Calculations on monoclinic Y4SiPTeSe (P2/m, No. 10) with r2SCAN meta-GGA yield a computed bandgap of 0.00 eV. Calculations on the Pd_Ag defect in tetragonal AgCdBeAlS4 (I-4, No. 82) with the study of a defect (r²SCAN+rVV10, against HSE06's band edges) yield an E_f(defect) at EF = (EV + EC)/2 for the most favorable chemical potentials of 1.06 eV. With r2SCAN meta-GGA, we obtain for tetragonal Sc3Rh2Cu (P4/mmm, No. 123) a L* of 73, an a* of 6, a CIELAB b* (+ yellow, − blue) of 17 and a metric chroma C*ab of 18. Calculations on rhombohedral ordered InSe0.75S0.25 (R3m, No. 160) (at 2 GPa) with DFT-LDA yield a lowest optical-branch frequency at the BZ center (negative for an imaginary mode) of 27.73 cm⁻¹.